First-principles data

According to MACE-MPA-0 (machine-learned potential), Al$_{6}$PN$_{2}$As$_{3}$ (P31m) has a cell volume (12 atoms) of 211.0 Å³.
According to r2SCAN+rVV10, HfHS (R-3m) has a cell volume (hexagonal axes, Z = 6) of 271.3 Å³.
At the r2SCAN level, zinc selenite (ZnSeO$_{3}$) (P2$_{1}$/c) shows a cell volume of 269.2 Å³ and a number of atoms in the cell of 20.
According to r2SCAN, AlZn$_{2}$Ti$_{3}$ (P2/m) has a cell volume of 92.79 Å³ and a number of formula units Z of 1.
According to r2SCAN, Pb6SeS2Te3 (Cm) has a cell volume (24 atoms) of 752.7 Å³.
According to MACE-MPA-0 (machine-learned potential), SnSiO$_{4}$ (C2/m) has a cell volume (24 atoms) of 495.5 Å³ and a volume per atom of 20.65 Å³.
According to PBEsol, SnPt$_{3}$Y$_{3}$ (Cmcm) has a cell volume of 609.1 Å³ and a number of atoms in the cell of 28.
According to r2SCAN, rubidium zirconate (Rb$_{2}$ZrO$_{3}$) (Cmcm) has a cell volume of 469.7 Å³, a number of atoms in the cell of 24 and a volume per atom of 19.57 Å³.
According to r2SCAN, half-Heusler PtMgSb has a cell volume of 249.2 Å³ and a number of atoms in the cell of 12.
At the PBEsol level, Rh$_{2}$FeTe$_{4}$ (P$\bar{1}$) shows a cell volume (7 atoms) of 144.0 Å³ and a volume per atom of 20.57 Å³.
According to PET-MAD-S 1.6 (machine-learned potential), HgCdLa$_{2}$Si$_{2}$ (C2) has a cell volume of 299.0 Å³ and a number of formula units Z of 2.
At the MACE-MPA-0 (machine-learned potential) level, SrBi2HfSO5 (P1) shows a cell volume of 183.3 Å³ and a number of atoms in the cell of 10.
According to r2SCAN+U+rVV10, CrNi$_{7}$O$_{16}$ (P$\bar{3}$m1) has a cell volume of 233.5 Å³ and a number of atoms in the cell of 24.
According to LDA, Li$_{7}$Pt (Fm$\bar{3}$m) has a cell volume (32 atoms) of 466.8 Å³.
According to PBE, GeGa$_{2}$Se$_{2}$Te$_{2}$ (I$\bar{4}$m2) has a cell volume of 357.4 Å³ and a number of formula units Z of 2.
According to PBEsol, Ir$_{3}$ThP (I4mm) has a cell volume of 169.9 Å³, a number of formula units Z of 2 and a volume per atom of 16.99 Å³.
At the PBEsol level, Fe$_{2}$LiNaF$_{6}$ (Amm2) shows a cell volume of 213.4 Å³, a number of atoms in the cell of 20 and a volume per atom of 10.67 Å³.
According to r2SCAN+D3(BJ)-ATM, BiYNa$_{2}$Se$_{4}$ (P2/m) has a cell volume (8 atoms) of 206.3 Å³ and a volume per atom of 25.79 Å³.
According to OFR2, W$_{2}$BaO$_{6}$ (C2/m) has a cell volume of 269.4 Å³ and a number of formula units Z of 2.
At the r2SCAN+D3(BJ) level, indium monotelluride (InTe) (R3m) shows a cell volume (hexagonal axes, 12 atoms) of 431.6 Å³.
According to r2SCAN+U, Fe$_{2}$FrCl$_{7}$ (P2/c) has a cell volume (20 atoms) of 547.8 Å³.
According to r2SCAN, ThMg4Al2 (P42/mnm) has a cell volume (14 atoms) of 318.4 Å³ and a volume per atom of 22.74 Å³.
At the PBE level, Hg$_{4}$Te$_{3}$S (Cmmm) shows a cell volume (32 atoms) of 927.6 Å³ and a volume per atom of 28.99 Å³.
At the r2SCAN level, Re3Al (Fm-3m) shows a cell volume of 230.6 Å³, a number of atoms in the cell of 16 and a volume per atom of 14.41 Å³.
According to LDA, titanium(IV) nitride (Ti$_{3}$N$_{4}$) (R$\bar{3}$m) has a cell volume (hexagonal axes, 21 atoms) of 200.3 Å³.
According to rVV10, C8H7ClO2Ru (P-1) has a cell volume of 437.6 Å³ and a number of formula units Z of 2.
According to SOGGA, ZnAgPdCa (R3m) has a cell volume (hexagonal axes) of 239.3 Å³ and a number of formula units Z of 3.
According to OFR2, GaMn$_{2}$Re (Fm$\bar{3}$m) has a cell volume of 193.7 Å³, a number of atoms in the cell of 16 and a volume per atom of 12.11 Å³.
According to r2SCAN, AgAlGeS4 (P1) has a cell volume of 474.6 Å³ and a number of formula units Z of 3.
At the LDA level, Cu$_{3}$K$_{3}$As$_{2}$ (R$\bar{3}$m) shows a cell volume (hexagonal axes, Z = 3) of 536.6 Å³ and a volume per atom of 22.36 Å³.
According to LDA, Cu$_{2}$RhAu (P4/mmm) (remark: doubtful: it relaxed to a cell whose proportions differ from the given one's by over 8%) has a cell volume (4 atoms) of 52.02 Å³.
According to r2SCAN+rVV10, ThCu$_{2}$K$_{2}$S$_{4}$ (C2/m) has a cell volume of 407.5 Å³ and a number of formula units Z of 2.